Calculations on BaAgSi$_3$ (barium silver silicide) in I4mm, #107 with r²SCAN yield a N(E) within ~0.2 eV of E$_F$ of 0.214 states/eV per atom, an isotropically averaged Drude plasma energy of 4.998 eV, an intraband plasma energy for polarisation parallel to the basal plane of 5.906 eV, an ω$_p$ ∥ c of 2.274 eV, a product of resistivity and electron mean free path, averaged over directions of 20.29 10⁻¹⁶ Ω m² and a basal-plane resistivity scaling figure of merit (ρ$_{0λ}$) of 15.11 10⁻¹⁶ Ω m².